{"formula": "Fe1 Ni1 O6 Y2", "sg": "P2_1/c", "xc": "r2SCAN+U", "largest atomic moment [μB]": 3.72, "magnetisation [T]": 0.64, "size of the spin polarisation at Fermi level [%]": 100, "lead of parallel spins over the best other order [meV per magnetic atom]": 15}
{"formula": "Nb2 Te1", "sg": "P4/nmm", "xc": "r²SCAN", "remark": "the magnetic order is undecided", "net magnetic moment [μB per atom]": 0.02}
{"formula": "Ni2 P1 Sn1", "sg": "Pnma", "xc": "PBEsol, quasi-harmonic to first order", "mean linear thermal expansion from 300 to 1000 K by PBEsol [10⁻⁶/K]": 10.9, "mean linear thermal expansion at 300 K by PBEsol [10⁻⁶/K]": 10.2, "mean Grüneisen parameter at 300 K by PBEsol": 1.60, "thermal pressure coefficient at 300 K by PBEsol [MPa/K]": 4.26}
{"formula": "Y3MgH8", "sg": "Pm-3m", "xc": "r²SCAN", "highest vibration at Γ, without the longitudinal shift [cm⁻¹]": 1192, "lowest optical vibration [cm⁻¹]": 161, "frequency of H in step with its own copies [cm⁻¹]": 1004}
{"formula": "Cs1 Li1 O4 W1", "sg": "I-4", "xc": "GGA-PBE", "density [g/cm³]": 4.27, "energy above competing phases [meV/atom]": -53, "cohesive energy [eV/atom]": 5.61}
{"formula": "Br3 Sb1 Sr3", "sg": "I4_132", "xc": "HSEsol", "volume [Å³ per atom]": 37.5}
{"formula": "CrSCl", "sg": "I41md", "case": "transition: Curie", "xc": "PBE force theorem", "Curie-Weiss temperature by the force theorem [K]": 273, "magnon bandwidth by the force theorem [meV]": 91, "spin-wave stiffness by the force theorem [meV Å²]": 66}
{"formula": "CoSe2Cl2", "sg": "P2/m", "xc": "r2SCAN+rVV10, from the optical spectrum", "plasma energy of the free electrons [eV]": 2.47}